Calculated properties

CuZr5S10 (space group P1, triclinic) by r²SCAN -> unit-cell volume 354.4 Å³, number of formula units Z 1, volume per atom 22.15 Å³
ZrNbGe (space group I4/mmm) by r²SCAN -> unit-cell volume 223.4 Å³, number of formula units Z 4
matlockite-type bismuth(III) oxyiodide by r²SCAN+D3(BJ) -> unit-cell volume (Z = 2) 147.1 Å³
CuVF6 (space group P-1, triclinic) by r²SCAN -> unit-cell volume 96.96 Å³, number of formula units Z 1
CaLiBi (space group I4/mmm, tetragonal) by r²SCAN -> unit-cell volume (Z = 4) 334.5 Å³
La4Al3 (space group I4/mmm, tetragonal) by r²SCAN -> unit-cell volume (Z = 2) 411.7 Å³, volume per atom 29.41 Å³
PtNi3Al4 (space group P4/mmm) by DFT-LDA -> unit-cell volume 95.99 Å³, number of formula units Z 1
Pb3Ge (space group P-4m2, tetragonal) by r²SCAN+rVV10 -> unit-cell volume 144.4 Å³, number of atoms in the cell 4
Hf3Ti2CrN6 (space group Pm) by GGA-PBEsol -> unit-cell volume 122.9 Å³, number of formula units Z 1, volume per atom 10.24 Å³
CoZn2Al6 (space group P-62m, hexagonal) by SCAN -> unit-cell volume 131.5 Å³, number of atoms in the cell 9
Rb2AgMoI6 (space group Fm-3m, cubic) by HSE -> unit-cell volume (40 atoms) 1572 Å³, volume per atom 39.31 Å³
ScAlSi (space group P-62m) by r²SCAN -> unit-cell volume (9 atoms) 153.5 Å³
FeAl2Ge (space group P42/mnm, tetragonal) by r²SCAN -> unit-cell volume (Z = 4) 248.2 Å³, volume per atom 15.51 Å³
tritin tetranitride (space group P31c, trigonal) by r²SCAN -> unit-cell volume (28 atoms) 473.3 Å³, volume per atom 16.90 Å³
Ru7Si4 (space group P-6m2, hexagonal) by rSCAN -> unit-cell volume (11 atoms) 155.3 Å³
H3SBr (space group R3m, rhombohedral) by r²SCAN+D3(BJ) (remark: doubtful: it relaxed to a cell whose proportions differ from the given one's by over 8%) -> unit-cell volume (hexagonal axes) 224.6 Å³, number of formula units Z 3
cobalt monoboride (space group Pnma, orthorhombic) by DFT-LDA -> unit-cell volume 58.70 Å³, number of atoms in the cell 8
SrLaGe3 (space group I-42d, tetragonal) by r²SCAN -> unit-cell volume 1091 Å³, number of formula units Z 8
Ge3Si7 (space group Imm2, orthorhombic) by GFN1-xTB (tight binding) -> unit-cell volume 452.2 Å³, number of formula units Z 2
rubidium hexafluorozirconate (space group P-3m1, trigonal) by r²SCAN -> unit-cell volume (Z = 1) 154.4 Å³, volume per atom 17.15 Å³
CsVO2F2 (space group Pnma, orthorhombic) by PBE+U -> unit-cell volume 524.6 Å³, number of formula units Z 4
MnAs4 (space group P21/c, monoclinic) by r²SCAN+rVV10 -> unit-cell volume 212.1 Å³, number of atoms in the cell 10, volume per atom 21.21 Å³
RbMn3CrO8 (space group P2/m, monoclinic) by r²SCAN+rVV10 -> unit-cell volume (Z = 1) 189.5 Å³
Sc2ZrRu (space group Fm-3m, cubic) by r²SCAN -> unit-cell volume 309.6 Å³, number of atoms in the cell 16